{"compound": "SrZnMnSe3", "space_group": "Cmcm", "method": "r²SCAN", "bandgap pressure coefficient αP [meV/GPa]": -36.3, "calculated dE_g/d ln V [eV]": 1.47, "calculated dE_g^dir/d ln V [eV]": 1.47, "fractional change in magnetic moment per fractional change in volume": 0.08, "B [GPa]": 40.5}
{"compound": "Sr3Al2P4", "space_group": "Pnnm, no. 58", "method": "r²SCAN+rVV10", "bandgap pressure coefficient αP [meV/GPa]": -15.0, "calculated dE_g/d ln V [eV]": 0.76, "calculated dE_g^dir/d ln V [eV]": 0.74, "B [GPa]": 50.5}
{"compound": "CsInF4·2H2O", "space_group": "C2/c, no. 15", "method": "r²SCAN", "bandgap pressure coefficient αP [meV/GPa]": 61.8, "calculated dE_g/d ln V [eV]": -1.47, "calculated dE_g^dir/d ln V [eV]": -1.63, "B [GPa]": 23.8}
{"compound": "Cs2Mg(SO4)2·6H2O", "space_group": "P21/c", "method": "r²SCAN", "bandgap pressure coefficient αP [meV/GPa]": 182, "calculated dE_g/d ln V [eV]": -4.74, "calculated dE_g^dir/d ln V [eV]": -4.71, "B [GPa]": 26.1}